Calculated properties

Q: What does r2SCAN give for RuCu₅ (P4/mmm)?
A: The volume of the unit cell (6 atoms) is 71.20 Å³ and the volume per atom is 11.87 Å³.